Simulation summary

We ran r2SCAN on Ag₂YSr [P4/mmm, No. 123] and found that its ε1 at 633 nm is -1.4 and its Im(ε) at 633 nm is 5.1. When Rh2FeSi [Cmcm] is calculated with r2SCAN, the ε1 at 633 nm is 3.5 and the Im(ε) at 633 nm is 22. When BaPdZn [P-6m2] is calculated with r2SCAN, the ε1 at 633 nm is -5.9 and the Im(ε) at 633 nm is 15. When VRh2Pt [Ama2] is calculated with r2SCAN, the ε1 at 633 nm is 3.8 and the Im(ε) at 633 nm is 69. We ran r2SCAN on Ti2Mn3Al [P63/mmc] and found that its ε1 at 633 nm is -1.1 and its Im(ε) at 633 nm is 26. When Sn₃La₆N₂ [I4/mmm, No. 139] is calculated with r2SCAN, the ε1 at 633 nm is 6.3 and the Im(ε) at 633 nm is 12. When GaHf [I4₁/amd, No. 141] is calculated with r2SCAN, the ε1 at 633 nm is -0.07 and the Im(ε) at 633 nm is 15. We ran r2SCAN on Ni₃Mg₂Ge [R-3m, No. 166] and found that its ε1 at 633 nm is -8.2 and its Im(ε) at 633 nm is 14.